Np3MgTl2O12 (P-1, #2) by r2SCAN+U => total spin moment M_spin with spin–orbit coupling (SOC) 0.94 μB per formula unit
AlCuPtSc (F-43m, #216) by HSE06 hybrid DFT => bulk modulus B 139 GPa